Crystal  Symmetry  Theory  Volume per atom [Å³ per atom]
Zn2Mg2N2IBr  Pbca  r2SCAN+rVV10  19.5
Ga2In2P2SbAs  P2  HSE06  25.7